Simulation summary

crystal & symmetry & system & theory & remark & result \\
\hline
Mg$_2$C$_3$ & C2/m, No. 12 & CB electrons & HSE06 + SOC & - & 300 K Seebeck coefficient when doped to 1e+18 carriers per cubic centimeter -419 μV K⁻¹; 300 K Seebeck coefficient when doped to 1e+19 carriers per cubic centimeter -234 μV K⁻¹; 300 K Seebeck coefficient when doped to 1e+20 carriers per cubic centimeter -119 μV K⁻¹; 300 K Seebeck coefficient when doped to 1e+21 carriers per cubic centimeter -40 μV K⁻¹ \\
K$_2$Sn$_2$S$_5$ & C2/c, No. 15 & p-type transport & r2SCAN + SOC & - & 300 K Seebeck coefficient when doped to 1e+18 carriers per cubic centimeter 593 μV K⁻¹; 300 K Seebeck coefficient when doped to 1e+19 carriers per cubic centimeter 395 μV K⁻¹; 300 K Seebeck coefficient when doped to 1e+20 carriers per cubic centimeter 205 μV K⁻¹; 300 K Seebeck coefficient when doped to 1e+21 carriers per cubic centimeter 63 μV K⁻¹ \\
Ba$_4$Se$_3$S & R-3m, No. 166 & CB electrons & r2SCAN + SOC & - & 300 K Seebeck coefficient when doped to 1e+18 carriers per cubic centimeter -498 μV K⁻¹; 300 K Seebeck coefficient when doped to 1e+19 carriers per cubic centimeter -302 μV K⁻¹; 300 K Seebeck coefficient when doped to 1e+20 carriers per cubic centimeter -127 μV K⁻¹ \\
CaAg$_2$GeSe$_4$ & I222, No. 23 & CB electrons & HSE06 + SOC & - & 300 K Seebeck coefficient when doped to 1e+18 carriers per cubic centimeter -319 μV K⁻¹; 300 K Seebeck coefficient when doped to 1e+19 carriers per cubic centimeter -155 μV K⁻¹; 300 K Seebeck coefficient when doped to 1e+20 carriers per cubic centimeter -66 μV K⁻¹ \\
YInTeO$_6$ & P-31c, No. 163 & CB electrons & r2SCAN + SOC & - & 300 K Seebeck coefficient when doped to 1e+18 carriers per cubic centimeter -382 μV K⁻¹; 300 K Seebeck coefficient when doped to 1e+19 carriers per cubic centimeter -193 μV K⁻¹; 300 K Seebeck coefficient when doped to 1e+20 carriers per cubic centimeter -57 μV K⁻¹ \\
Ba$_2$CaUO$_6$ & P2$_1$/c, No. 14 & p-type transport & HSE06 + SOC & - & 300 K Seebeck coefficient when doped to 1e+18 carriers per cubic centimeter 752 μV K⁻¹; 300 K Seebeck coefficient when doped to 1e+19 carriers per cubic centimeter 554 μV K⁻¹; 300 K Seebeck coefficient when doped to 1e+20 carriers per cubic centimeter 355 μV K⁻¹; 300 K Seebeck coefficient when doped to 1e+21 carriers per cubic centimeter 154 μV K⁻¹ \\
tetragonal CaCl$_2$ & - & p-type transport & r2SCAN + SOC & - & 300 K Seebeck coefficient when doped to 1e+18 carriers per cubic centimeter 591 μV K⁻¹; 300 K Seebeck coefficient when doped to 1e+19 carriers per cubic centimeter 393 μV K⁻¹; 300 K Seebeck coefficient when doped to 1e+20 carriers per cubic centimeter 204 μV K⁻¹; 300 K Seebeck coefficient when doped to 1e+21 carriers per cubic centimeter 70 μV K⁻¹ \\
BaLaAuSe2S & Cmcm & electrons & r2SCAN + SOC & - & 300 K Seebeck coefficient when doped to 1e+18 carriers per cubic centimeter -515 μV K⁻¹; 300 K Seebeck coefficient when doped to 1e+19 carriers per cubic centimeter -321 μV K⁻¹; 300 K Seebeck coefficient when doped to 1e+20 carriers per cubic centimeter -149 μV K⁻¹; 300 K Seebeck coefficient when doped to 1e+21 carriers per cubic centimeter -38 μV K⁻¹ \\
CaSn$_5$Se$_6$ & C2/m, No. 12 & p-type transport & HSE06 + SOC & - & 300 K Seebeck coefficient when doped to 1e+18 carriers per cubic centimeter 290 μV K⁻¹; 300 K Seebeck coefficient when doped to 1e+19 carriers per cubic centimeter 158 μV K⁻¹; 300 K Seebeck coefficient when doped to 1e+20 carriers per cubic centimeter 88 μV K⁻¹; 300 K Seebeck coefficient when doped to 1e+21 carriers per cubic centimeter 31 μV K⁻¹ \\
Nb$_{12}$WO$_{33}$ & C2, No. 5 & CB electrons & HSE06 + SOC & - & 300 K Seebeck coefficient when doped to 1e+18 carriers per cubic centimeter -500 μV K⁻¹; 300 K Seebeck coefficient when doped to 1e+19 carriers per cubic centimeter -304 μV K⁻¹; 300 K Seebeck coefficient when doped to 1e+20 carriers per cubic centimeter -126 μV K⁻¹; 300 K Seebeck coefficient when doped to 1e+21 carriers per cubic centimeter -17 μV K⁻¹ \\
gasparite-(La) (LaAsO$_4$) & - & CB electrons & r2SCAN + SOC & - & 300 K Seebeck coefficient when doped to 1e+18 carriers per cubic centimeter -416 μV K⁻¹; 300 K Seebeck coefficient when doped to 1e+19 carriers per cubic centimeter -223 μV K⁻¹; 300 K Seebeck coefficient when doped to 1e+20 carriers per cubic centimeter -66 μV K⁻¹; 300 K Seebeck coefficient when doped to 1e+21 carriers per cubic centimeter 0 μV K⁻¹ \\
α-BaAl$_2$Ge$_2$ & - & CB electrons & HSE06 + SOC & - & 300 K Seebeck coefficient when doped to 1e+18 carriers per cubic centimeter -9 μV K⁻¹; 300 K Seebeck coefficient when doped to 1e+19 carriers per cubic centimeter -14 μV K⁻¹; 300 K Seebeck coefficient when doped to 1e+20 carriers per cubic centimeter -50 μV K⁻¹; 300 K Seebeck coefficient when doped to 1e+21 carriers per cubic centimeter -15 μV K⁻¹ \\
rock-salt SnTe & Fm-3m, No. 225 & p-type transport & r2SCAN + SOC & The undoped crystal's own electrons and holes change the coefficient by 10 μV/K or more up to 10¹⁸ per cm³ at 300 K, up to 10¹⁹ at 600 K and up to 10²⁰ at 900 K, and the second set's often at heavier doping and lower temperature too. Those values hang on the gap, and on giving electrons and holes the same relaxation time. r2SCAN usually makes a gap too narrow. HSE06 gives these bands a gap of 0.06 eV & 300 K Seebeck coefficient when doped to 1e+18 carriers per cubic centimeter 239 μV K⁻¹; 300 K Seebeck coefficient when doped to 1e+19 carriers per cubic centimeter 125 μV K⁻¹; 300 K Seebeck coefficient when doped to 1e+20 carriers per cubic centimeter 75 μV K⁻¹; 300 K Seebeck coefficient when doped to 1e+21 carriers per cubic centimeter 32 μV K⁻¹ \\
ZnSe & R3m, No. 160 & CB electrons & r2SCAN + SOC & - & 300 K Seebeck coefficient when doped to 1e+18 carriers per cubic centimeter -235 μV K⁻¹; 300 K Seebeck coefficient when doped to 1e+19 carriers per cubic centimeter -82 μV K⁻¹; 300 K Seebeck coefficient when doped to 1e+20 carriers per cubic centimeter -22 μV K⁻¹ \\
layered perovskite Li$_2$La$_2$Ti$_3$O$_{10}$ & - & CB electrons & r2SCAN + SOC & - & 300 K Seebeck coefficient when doped to 1e+18 carriers per cubic centimeter -479 μV K⁻¹; 300 K Seebeck coefficient when doped to 1e+19 carriers per cubic centimeter -280 μV K⁻¹; 300 K Seebeck coefficient when doped to 1e+20 carriers per cubic centimeter -91 μV K⁻¹; 300 K Seebeck coefficient when doped to 1e+21 carriers per cubic centimeter -36 μV K⁻¹ \\
Sr$_6$CdSn(BO$_3$)$_6$ & R-3, No. 148 & p-type transport & r2SCAN + SOC & The holes are so heavy that they may hop rather than move in bands, which the calculation assumes & 300 K Seebeck coefficient when doped to 1e+18 carriers per cubic centimeter 780 μV K⁻¹; 300 K Seebeck coefficient when doped to 1e+19 carriers per cubic centimeter 582 μV K⁻¹; 300 K Seebeck coefficient when doped to 1e+20 carriers per cubic centimeter 384 μV K⁻¹; 300 K Seebeck coefficient when doped to 1e+21 carriers per cubic centimeter 186 μV K⁻¹ \\